Computed values

| formula | space group | functional | remark | result |
|---|---|---|---|---|
| triclinic As1 In3 Se4 Zn1 | P1, #1 | r2SCAN+rVV10 | without LO-TO splitting | highest Γ-point phonon frequency 234 1/cm |
| orthorhombic Sr$_{2}$CaMoN$_{4}$ (strontium calcium molybdenum nitride) | Pmn2$_{1}$, #31 | r2SCAN meta-GGA | - | electron Fröhlich coupling constant 2.52; electron polaron binding energy E$_{p}$ 147 meV; electron effective mass including polaronic renormalisation 3.1 m_0; Frohlich coupling strength for holes 2.50; h⁺ polaron binding energy 147 meV; polaron-renormalised hole mass 3.0 m_0 |